First-principles data

r²SCAN predicts that SrCaPdSi3 (Fmmm) has a colour CIELAB (L*) of 69, a colour CIELAB (a*) of 1, a colour CIELAB (b*) of 4 and a colour CIELAB (C*) of 4.